Computed values

cubic Au2 Ga1 Hf1 (#225) was studied in GGA-PBEsol, where its frequency of the lowest Γ-point optical mode (negative values denote imaginary frequencies) equals 88.53 cm-1.
orthorhombic Cr6 Rb4 S7 (#38) was studied in r2SCAN+rVV10, where its mass per unit volume equals 3.50 g/cm^3, its energy relative to the most stable decomposition products equals 50 meV per atom and its energy of cohesion equals 3.78 eV per atom.
rhombohedral Cl1 I1 Pt1 (#166) was studied in r2SCAN+rVV10, where its net magnetization equals 0.00 Bohr magnetons per atom.
tetragonal ordered Sc0.5In0.5N (#115) was studied in rSCAN, where its formation enthalpy equals -0.99 eV per atom.
Within r²SCAN, rhombohedral C2 Ta1 Y1 (#166) is found to have an electrical resistivity at 300 K of 36.9 uOhm cm.
monoclinic Ac2 Cl1 In1 Se4 (#12) was studied in HSE, where its calculated band-gap energy equals 1.12 eV.
Within r²SCAN, trigonal Ba3 S2 Se1 (#164) is found to have an electron density-of-states effective mass of 1.08 m₀, a minimum directional electron effective mass of 0.44 m₀, an electron effective mass in the heaviest direction of 0.45 m₀, a splitting between the lowest and next conduction bands at the conduction band minimum of 2.00 eV, a hole DOS mass of 2.15 m₀ and a hole effective mass in the lightest direction of 1.10 m₀.
Within r²SCAN, monoclinic B2 Be1 O5 Sn1 (#14) is found to have a formation enthalpy of -2.39 eV per atom.
rhombohedral molybdenum ditelluride (#160) was studied in r²SCAN, where its CBM effective mass equals 0.47 m₀.
rhombohedral Cl6 Cu1 Nb1 (#146) was studied in r2SCAN+D4, where its atomic volume equals 24.6 Å3/atom.
rock-salt sodium bromide (uniaxially strained by +2% along [001], zero transverse strain) was studied in r²SCAN, where its strain energy E_s equals 1.365 meV per atom and its σ (uniaxial, tension positive) equals 0.949 GPa.
Within GGA-PBEsol, TiPt3Si3Ge (Pm) is found to have a calculated band-gap energy of 0.00 eV.